formula & space group & method & result \\
\hline
PtPS4 & P-1 & r²SCAN+rVV10 & avg. Bader vol. (Pt) 23.8 Å³; avg. Bader vol. (P) 10.6 Å³; avg. Bader vol. (S) 27.2 Å³ \\
RbMnPdCl6 & Cm & r²SCAN+U+rVV10 & cell volume per atom 25 A^3/atom \\
Hf3Pt3Ge2C & I-4m2 & HSE & computed direct gap E_g,dir 0.260 eV \\
C15H15FN4O4 & P-1 & r²SCAN+rVV10 & hole eff. mass (9° from [101]) 13 mₑ; hole mass 12° off the (010) normal 27 mₑ \\